{"formula": "CaMgSn5", "sg": "Cmmm", "xc": "DFT-r2SCAN", "DOS at the Fermi level [per eV per atom]": 0.45}
{"formula": "V5WMo2", "sg": "Pbam, no. 55", "xc": "DFT-r2SCAN", "DOS at the Fermi level [per eV per atom]": 0.78}
{"formula": "Fe2Pt9In", "sg": "P4/mmm, no. 123", "xc": "DFT-r2SCAN", "DOS at the Fermi level [per eV per atom]": 0.68}
{"formula": "Ba6RhPd2Pt", "sg": "R3, no. 146", "xc": "DFT-r2SCAN", "DOS at the Fermi level [per eV per atom]": 0.61}
{"formula": "La2NF2", "sg": "P-3m1, no. 164", "xc": "r²SCAN+rVV10", "DOS at the Fermi level [per eV per atom]": 0.35}
{"formula": "MgNiSn3", "sg": "Cmmm, no. 65", "xc": "DFT-r2SCAN", "DOS at the Fermi level [per eV per atom]": 0.33}
{"formula": "La2NiAl10", "sg": "I4/mmm, no. 139", "xc": "DFT-r2SCAN", "DOS at the Fermi level [per eV per atom]": 0.26}
{"formula": "Zr3Fe3GaGe2", "sg": "P-62m, no. 189", "xc": "DFT-r2SCAN", "DOS at the Fermi level [per eV per atom]": 0.70}
{"formula": "Cs2HgOH", "sg": "P21/m", "xc": "r²SCAN+rVV10", "DOS at the Fermi level [per eV per atom]": 0.47}
{"formula": "Mg3ZrNi8", "sg": "P3m1, no. 156", "xc": "DFT-r2SCAN", "DOS at the Fermi level [per eV per atom]": 0.72}
{"formula": "Ta3Ru2Pt", "sg": "Pmma, no. 51", "xc": "DFT-r2SCAN", "DOS at the Fermi level [per eV per atom]": 0.73}
{"formula": "Ca2Pd4AuGa3", "sg": "P-4m2", "xc": "DFT-r2SCAN", "DOS at the Fermi level [per eV per atom]": 0.36}
{"formula": "Zr2Ru6B", "sg": "Fm-3m", "xc": "DFT-r2SCAN", "DOS at the Fermi level [per eV per atom]": 0.98}
{"formula": "BaCu2Sb2", "sg": "C2/m", "xc": "DFT-r2SCAN", "DOS at the Fermi level [per eV per atom]": 0.25}
{"formula": "Rh3AuGa2", "sg": "P4/mmm, no. 123", "xc": "DFT-r2SCAN", "DOS at the Fermi level [per eV per atom]": 0.47}
{"formula": "FePt4", "sg": "I4/m, no. 87", "xc": "DFT-r2SCAN", "DOS at the Fermi level [per eV per atom]": 0.99}
{"formula": "Ni3Zn2B", "sg": "C2/m, no. 12", "xc": "DFT-r2SCAN", "DOS at the Fermi level [per eV per atom]": 0.42}
{"formula": "Y2IrAuAl4", "sg": "Amm2, no. 38", "xc": "DFT-r2SCAN", "DOS at the Fermi level [per eV per atom]": 0.35}
{"formula": "Y3Hf3Rh9Si2", "sg": "P-62m, no. 189", "xc": "DFT-r2SCAN", "DOS at the Fermi level [per eV per atom]": 0.25}
{"formula": "Sr4MgAg3", "sg": "Pmm2, no. 25", "xc": "DFT-r2SCAN", "DOS at the Fermi level [per eV per atom]": 0.59}
{"formula": "Ca2ZnAl2", "sg": "C2/m, no. 12", "xc": "DFT-r2SCAN", "DOS at the Fermi level [per eV per atom]": 0.60}
{"formula": "Sc3Mn2PdGe3", "sg": "Amm2, no. 38", "xc": "DFT-r2SCAN", "DOS at the Fermi level [per eV per atom]": 0.36}
{"formula": "Zr3NiIrCuAl3", "sg": "P-6, no. 174", "xc": "DFT-r2SCAN", "DOS at the Fermi level [per eV per atom]": 0.30}
{"formula": "Zr4V3WFe4", "sg": "Amm2", "xc": "DFT-r2SCAN", "DOS at the Fermi level [per eV per atom]": 0.71}
{"formula": "Sc2Rh5SnSi2", "sg": "P4/mbm, no. 127", "xc": "DFT-r2SCAN", "DOS at the Fermi level [per eV per atom]": 0.40}
{"formula": "MgAlB4", "sg": "Immm", "xc": "DFT-r2SCAN", "DOS at the Fermi level [per eV per atom]": 0.12}
{"formula": "Zr4SnTe5", "sg": "C2/m, no. 12", "xc": "r²SCAN+rVV10", "DOS at the Fermi level [per eV per atom]": 0.43}
{"formula": "Y3Pt2Ga4", "sg": "C2/m, no. 12", "xc": "DFT-r2SCAN", "DOS at the Fermi level [per eV per atom]": 0.29}
{"formula": "Sc11Pd4Ga9", "sg": "Cmmm, no. 65", "xc": "DFT-r2SCAN", "DOS at the Fermi level [per eV per atom]": 0.48}
{"formula": "Fe2Pd8Zn", "sg": "C2/m", "xc": "DFT-r2SCAN", "DOS at the Fermi level [per eV per atom]": 0.51}
{"formula": "CrCoAs", "sg": "Pnma, no. 62", "xc": "DFT-r2SCAN", "DOS at the Fermi level [per eV per atom]": 0.35}
{"formula": "RhPdAgSn", "sg": "F-43m, no. 216", "xc": "DFT-r2SCAN", "DOS at the Fermi level [per eV per atom]": 0.57}